DFT results

[r2SCAN meta-GGA] Be₂CdSe₃ (space group Fdd2), self-trapped hole (STH) (remark: no self-trapped carrier was found): energy gain upon self-trapping = 0.00 eV
[r2SCAN meta-GGA] In₇GeIrO₈ (space group F4̄3m), self-trapped hole (STH): energy gain upon self-trapping = 0.26 eV, level position above the VBM = 0.83 eV, structural distortion energy ΔE_dist = 0.57 eV
[r2SCAN meta-GGA] Cu6TaNbSe8 (space group F-43m), self-trapped hole (remark: no self-trapped carrier was found): energy gain upon self-trapping = 0.00 eV
[r2SCAN meta-GGA] CuAu-type GaInP₂, excess electron self-trapped as a small polaron (remark: no self-trapped carrier was found): energy gain upon self-trapping = 0.00 eV
[r2SCAN meta-GGA] Ta₂SnO₆ (space group C2/c), self-trapped hole (STH): energy gain upon self-trapping = 0.38 eV, level position above the VBM = 1.20 eV, structural distortion energy ΔE_dist = 0.82 eV, migration barrier = 0.12 eV